Computed values

SevenNet-0 (machine-learned potential) gives CaSnTa2O7 [Imma, no. 74] a volume of the unit cell of 601.4 Å³ and a number of formula units Z of 4.

DFT (r2SCAN) gives MgReO3 [R3c, no. 161] a cell volume V (hexagonal axes, 30 atoms) of 320.7 Å³.

DFT (r2SCAN) predicts that SiGe [P3m1, no. 156] has a unit cell volume of 128.2 Å³ and a number of formula units Z of 3.

DFT-PBEsol gives NbIrCoCu [F-43m, no. 216] a unit cell volume (16 atoms) of 213.7 Å³.

r2SCAN+rVV10 gives InGaTe [R-3m, no. 166] a cell volume (hexagonal axes) of 521.5 Å³ and a number of formula units Z of 6.

SCAN gives SnGeSi4 [Cm, no. 8] a volume of the conventional unit cell of 270.5 Å³ and a number of formula units Z of 2.

DFT (r2SCAN) gives TiMnCo2 [P4/mmm, no. 123] (remark: doubtful) a unit cell volume (Z = 1) of 50.09 Å³.

DFT (r2SCAN) gives Ca2Pd2Sn [Immm, no. 71] a unit cell volume of 228.6 Å³ and a number of atoms in the cell of 10.

vdW-DF-cx gives Ga2SiSe [Cm, no. 8] a unit cell volume (Z = 2) of 190.9 Å³.

DFT (r2SCAN) gives CaYOsIr3 [R3m, no. 160] a unit cell volume (hexagonal axes) of 320.4 Å³ and a number of atoms in the cell of 18.

SevenNet-l3i5 (machine-learned potential) predicts that La3In3Sc2O12 [R3] has a volume of the unit cell (hexagonal axes, 60 atoms) of 901.8 Å³ and a volume per atom of 15.03 Å³.

r2SCAN+rVV10 gives Rb2TlInCl6 [Fm-3m] a unit cell volume of 1304 Å³, a number of formula units Z of 4 and a volume per atom of 32.61 Å³.

DFT (r2SCAN) gives SrInRhO4 [P2_1/c, no. 14] a unit cell volume (Z = 8) of 695.0 Å³.

DFT (r2SCAN) predicts that La2Ni2Ga3Sn [Cmmm, no. 65] has a conventional cell volume of 330.9 Å³ and a number of formula units Z of 2.

r2SCAN+D4 predicts that Cu3GaBr2Cl4 [P31m] has a cell volume (10 atoms) of 240.6 Å³.

DFT (r2SCAN) gives LiLaFeTe3 [Cmcm, no. 63] a cell volume V (24 atoms) of 631.4 Å³.